Simulation summary

r2SCAN meta-GGA gives ScBaKF6 in F-43m, no. 216 a density of 3.93 g cm⁻³ and a crystal binding energy relative to isolated atoms of 5.27 eV per atom.

r2SCAN+rVV10 predicts that PbRbCsI6 in F-43m, no. 216 has a density of 4.99 g cm⁻³, a decomposition energy (negative if stable) of 116 meV per atom, a crystal binding energy relative to isolated atoms of 2.44 eV per atom and a density of states at the Fermi level of 0.30 per eV per atom.

r2SCAN meta-GGA gives KRbCsP in F-43m, no. 216 a density of 3.39 g cm⁻³, a decomposition energy (negative if stable) of 30 meV per atom and a crystal binding energy relative to isolated atoms of 1.71 eV per atom.

r2SCAN meta-GGA gives ZrCdCu2Te4 in P-42m, no. 111 a density of 5.76 g cm⁻³, a decomposition energy (negative if stable) of 41 meV per atom and a crystal binding energy relative to isolated atoms of 3.51 eV per atom.

DFT (PBE) predicts that WNbZr in Imma, no. 74 has a density of 10.49 g cm⁻³, a decomposition energy (negative if stable) of 30 meV per atom, a crystal binding energy relative to isolated atoms of 7.24 eV per atom and a density of states at the Fermi level of 1.06 per eV per atom.

r2SCAN meta-GGA gives Fe8Ti3Sc in P3m1, no. 156 a density of 6.43 g cm⁻³, a decomposition energy (negative if stable) of 11 meV per atom, a crystal binding energy relative to isolated atoms of 4.82 eV per atom and a density of states at the Fermi level of 0.45 per eV per atom.

r2SCAN meta-GGA predicts that cesium phosphate (Cs3PO4) in Pnma, no. 62 has a density of 4.63 g cm⁻³, a decomposition energy (negative if stable) of -178 meV per atom and a crystal binding energy relative to isolated atoms of 4.45 eV per atom.

r2SCAN meta-GGA gives LuInGa2O6 in Ibca a density of 7.48 g cm⁻³, a decomposition energy (negative if stable) of 35 meV per atom and a crystal binding energy relative to isolated atoms of 5.41 eV per atom.

r2SCAN+U gives CrPbF4 in P4/mbm, no. 127 a density of 6.11 g cm⁻³.

r2SCAN meta-GGA gives Ag4MgY3 in Im-3m, no. 229 a density of 6.59 g cm⁻³, a decomposition energy (negative if stable) of 68 meV per atom and a density of states at the Fermi level of 0.63 per eV per atom.

r2SCAN+rVV10 predicts that Al4Tl2Te9 in P-1, no. 2 has a density of 5.77 g cm⁻³ and a crystal binding energy relative to isolated atoms of 3.29 eV per atom.

r2SCAN meta-GGA gives U3N4S in R-3m, no. 166 a density of 10.97 g cm⁻³, a decomposition energy (negative if stable) of -7 meV per atom, a crystal binding energy relative to isolated atoms of 6.59 eV per atom and a density of states at the Fermi level of 0.55 per eV per atom.

r2SCAN+rVV10 predicts that Ta2SrCl12 in I4_122, no. 98 (nonmagnetic calculation) has a density of 3.50 g cm⁻³ and a crystal binding energy relative to isolated atoms of 4.19 eV per atom.

r2SCAN meta-GGA predicts that LiWSiN3 in P63mc has a density of 7.42 g cm⁻³ and a crystal binding energy relative to isolated atoms of 5.79 eV per atom.

DFT (PBE) predicts that zeta-Nb4C3 has a density of 7.72 g cm⁻³, a decomposition energy (negative if stable) of 30 meV per atom, a crystal binding energy relative to isolated atoms of 7.93 eV per atom and a density of states at the Fermi level of 0.28 per eV per atom.

r2SCAN meta-GGA gives BaIrBi in P213 a density of 9.51 g cm⁻³, a decomposition energy (negative if stable) of 257 meV per atom, a crystal binding energy relative to isolated atoms of 4.29 eV per atom and a density of states at the Fermi level of 0.23 per eV per atom.